Q: What does rev-vdW-DF2 give for GeSbS (No. 12)?
A: The unit cell volume (Z = 4) is 308.8 Å³.

Q: What does PBE+D3(BJ) give for Ba2P (No. 166)?
A: The volume of the unit cell (hexagonal axes) is 428.8 Å³ and the number of atoms in the cell is 9.

Q: What does HSEsol give for RbNa2Au3Bi2 (No. 166)?
A: The conventional cell volume (hexagonal axes, Z = 3) is 659.0 Å³.

Q: What does SevenNet-0+D3(BJ) (machine-learned potential) give for Sn5S3Se7 (No. 156)?
A: The cell volume is 357.2 Å³ and the number of formula units Z is 1.